| compound | space group | method | result |
|---|---|---|---|
| BeGeN2 | P-4m2 | hybrid DFT (HSE06) | unit cell volume (4 atoms) 36.56 Å³ |
| AlInSb2 | P-4m2 | DFT (PBEsol) | unit cell volume 126.5 Å³; number of atoms in the cell 4; volume per atom 31.64 Å³ |